Calculated properties

Calculations on the (100) face of cubic CoHfIrSc in #216 (ScHf termination above CoIr) with DFT (r2SCAN) yield a work function φ of 3.75 eV.
Calculations on trigonal CrHfMnO6 in #149 (at the lattice parameters of TiMnCrO6) with DFT (PBEsol) yield an electronic DOS in a window of about ±0.2 eV centered on the Fermi energy of 0.451 states/eV per atom, a spin polarisation near the Fermi level of 100 % and a maximum spin magnetic moment on a single atom of 2.632 Bohr magnetons.
Calculations on tetragonal Hf2WZr in #123 (at the lattice parameters of ZrTi2W) with hybrid DFT (HSE06) yield an electronic DOS in a window of about ±0.2 eV centered on the Fermi energy of 1.055 states/eV per atom and a Fermi-surface average of v_F of 5.042 10⁵ m/s.
With r2SCAN+rVV10, we obtain for orthorhombic Br4LiNp in #74 a magnitude of the spin contribution to the neptunium magnetic moment in the presence of SOC of 3.61 Bohr magnetons.
Calculations on tetragonal Fe6PtRh in #123 with DFT (r2SCAN) yield a plasma energy of 5.51 eV, an rms Fermi velocity ⟨v_F²⟩^(1/2) of 5.31 ×10⁵ m/s, a ρ_0 × λ of 11.5 ×10⁻¹⁶ Ω m², a ħω_p,min of 5.42 eV, a ħω_p (max) of 5.68 eV and a ρλ along the most favorable axis of 9.39 ×10⁻¹⁶ Ω m².
Calculations on triclinic Br6Cl4MoNb in #1 with hybrid DFT (HSE06) yield a calculated energy band gap of 1.30 eV.
Calculations on tetragonal IrPdZr6 in #139 with PET-OMat-S (machine-learned potential) yield an elastic tensor component C44 of 61.92 GPa, a Poisson's ratio (Voigt–Reuss–Hill average) of 0.327, a longitudinal acoustic velocity (polycrystalline average) of 4.532 km/s, a S-wave velocity of the polycrystalline material of 2.300 km/s and a Debye temperature derived from elastic moduli of 280.0 K.
With r2SCAN+rVV10 with HSE06 band edges, we obtain for a germanium monovacancy (V_Ge) in monoclinic CdCu2GeSTe3 in #8 a number of unpaired electrons per defect of charge -2 of 2 and a number of unpaired electrons per defect of charge -3 of 1.
With DFT (r2SCAN), we obtain for Zn3Se2Te in Imm2 (-1.5% biaxial strain in the (001) plane) a lowest q = 0 optical phonon frequency ν_opt (minus sign if imaginary) of 59.21 1/cm, a mean electronic dielectric constant ε_∞ of 6.938 and a direction-averaged n(0) of 2.634.
Calculations on MgFeTi4O10 in Amm2 with r2SCAN+U yield a m_e* of 2.90 m₀.
With r2SCAN+D3(BJ)-ATM+SOC, we obtain for Rb3Au2I in Immm a V/N of 43.9 Å^3/atom.
With r2SCAN shifted to the HSE06 gap+SOC, we obtain for Bi4Ti3O12 in Cc an optical absorption edge at 1 μm⁻¹ (direct transitions only) of 3.95 eV, a calculated offset of the absorption onset above the band gap of 0.39 eV, an optical absorption edge at 10 μm⁻¹ (direct transitions only) of 4.27 eV, a direct absorption coefficient at 589 nm of 0.00 per μm and an ideal solar cell efficiency η (thickness L = 0.5 μm, direct absorption) of 0.1 %.
With hybrid DFT (HSE06), we obtain for cubic BC4CuN4 in #215 a calculated energy band gap of 4.83 eV.
Calculations on tetragonal CrGeO4 in #109 with r2SCAN+U yield a G-modulus of 137 GPa and a modulus of elasticity of 348 GPa.
With TM, we obtain for VNi2Si2 in I4/mmm a net magnetic moment μ of 0.21 μB per atom.
Calculations on P63mc InN(10-10) on I41/amd TiO2(112) with r2SCAN+rVV10 yield a work of separation (WoS) of 0.98 J/m2, a shortest film–substrate distance of 2.01 Å and an interface dipole (ID) of -0.82 eV.
Calculations on monoclinic Al4Gd3O12Y in #6 with DFT (r2SCAN) yield a shortest Al–O bond length of 1.90 Å, a shortest Y–O bond length of 2.27 Å and a shortest Gd–O bond length of 2.29 Å.
With DFT (r2SCAN), we obtain for monoclinic BrI2Lu in #11 a mean bond length between the Lu site and its 9 nearest neighbours of 3.192 Å.
Calculations on Li6UTi2N6 in P-31m with DFT (r2SCAN) yield a U 6d partial density of states at the Fermi level per eV per U atom of 0.064, a U 5f partial density of states at the Fermi level per eV per U atom of 0.47, a Ti 3d partial density of states at the Fermi level per eV per Ti atom of 0.68 and a N 2p partial density of states at the Fermi level per eV per N atom of 0.036.
Calculations on VMn2B4 in Immm with DFT (r2SCAN) yield a bulk modulus B of 257 GPa.
Calculations on NaCl-type AsSn with DFT (r2SCAN) (remark: without LO-TO splitting) yield a highest optical phonon frequency at Γ of 82 1/cm.
With hybrid DFT (HSE06), we obtain for LiCd2GaS4 in I-42m a calculated smallest direct gap of 3.082 eV.
Calculations on Ti (0001) in contact with fluorite-type SrF2 (111) with r2SCAN+rVV10 (remark: this method failed a lab check: a work of adhesion's change between two substrates) yield an interfacial cleavage energy of 0.79 J/m2, a W_ad (capped at 2γ_metal) of 0.79 J/m2 and a wetting angle θ of 132 deg.
With DFT (r2SCAN), we obtain for La2Ni3Cu in Fmmm a C44 of 17.8 GPa, a C55 of 21.4 GPa and a C66 of 21.6 GPa.